r2SCAN+rVV10 gives C16H10Br2O3 (P-1) an average Bader volume per C atom of 10.2 Å³, an average Bader volume per H atom of 6.5 Å³, an average Bader volume per O atom of 16.6 Å³ and an average Bader volume per Br atom of 36.1 Å³. r2SCAN+rVV10 predicts that MnC10O2N8H8 (P-1) has an average Bader volume per Mn atom of 9.6 Å³, an average Bader volume per C atom of 8.7 Å³, an average Bader volume per O atom of 15.2 Å³, an average Bader volume per N atom of 16.1 Å³ and an average Bader volume per H atom of 6.1 Å³. DFT (r2SCAN) gives La2(SO4)3 (R-3c) an average Bader volume per La atom of 19.8 Å³, an average Bader volume per S atom of 3.5 Å³ and an average Bader volume per O atom of 18.2 Å³. DFT (r2SCAN) predicts that GeIrNd (Pnma) has an average Bader volume per Nd atom of 18.6 Å³, an average Bader volume per Ir atom of 24.2 Å³ and an average Bader volume per Ge atom of 17.4 Å³. DFT (r2SCAN) predicts that Al3Pd2Ru (P4/mmm) has an average Bader volume per Ru atom of 23.1 Å³, an average Bader volume per Pd atom of 21.2 Å³ and an average Bader volume per Al atom of 5.8 Å³. r2SCAN+rVV10 gives Br6GeTl4 (P4/mnc) an average Bader volume per Tl atom of 29.8 Å³, an average Bader volume per Ge atom of 17.3 Å³ and an average Bader volume per Br atom of 34.3 Å³. DFT (r2SCAN) gives C4CuSc3 (Immm) an average Bader volume per Sc atom of 9.7 Å³, an average Bader volume per Cu atom of 12.9 Å³ and an average Bader volume per C atom of 12.4 Å³. DFT (r2SCAN) predicts that ZrCr2Al4 (I4/mmm) has an average Bader volume per Zr atom of 16.6 Å³, an average Bader volume per Cr atom of 15.1 Å³ and an average Bader volume per Al atom of 16.0 Å³. r2SCAN+rVV10 predicts that C15H13N3O4 (P21) has an average Bader volume per C atom of 10.1 Å³, an average Bader volume per H atom of 5.8 Å³, an average Bader volume per O atom of 15.5 Å³ and an average Bader volume per N atom of 11.1 Å³. DFT (r2SCAN) gives OTi3Zn2 (P4132) an average Bader volume per Ti atom of 11.3 Å³, an average Bader volume per Zn atom of 17.4 Å³ and an average Bader volume per O atom of 10.1 Å³. DFT (r2SCAN) predicts that V2RhPt3 (Pmm2) has an average Bader volume per V atom of 9.3 Å³, an average Bader volume per Rh atom of 15.1 Å³ and an average Bader volume per Pt atom of 17.3 Å³. DFT (r2SCAN) gives BaPt4Sn12 (Im-3) an average Bader volume per Ba atom of 27.0 Å³, an average Bader volume per Pt atom of 25.5 Å³ and an average Bader volume per Sn atom of 25.1 Å³.